DFT results

compound	symmetry	theory	result
Mn12P5	I4/m	r2SCAN meta-GGA	Mn–P nearest-neighbor distance 2.29 Å
FeSiP3O11	R-3c	r²SCAN+U	P–O nearest-neighbor distance 1.49 Å; Si–O nearest-neighbor distance 1.58 Å; Fe–O nearest-neighbor distance 1.99 Å
Cr2CoB2	Cmmm	r2SCAN meta-GGA	smallest boron–boron separation d$_{min}$ 1.76 Å; Co–B nearest-neighbor distance 2.15 Å; Cr–B nearest-neighbor distance 2.18 Å
Co$_{3}$Pt$_{13}$	No. 38	r2SCAN meta-GGA	smallest cobalt–cobalt separation d$_{min}$ 2.66 Å; Co–Pt nearest-neighbor distance 2.66 Å; smallest platinum–platinum separation d$_{min}$ 2.68 Å